formula & space group & functional & volume of the conventional unit cell (Z = 4) [Å³] & volume per atom [Å³] \\
\hline
BaLa$_2$ZnO$_5$ & I4/mcm, #140 & r²SCANh & 550.1 & 15.28 \\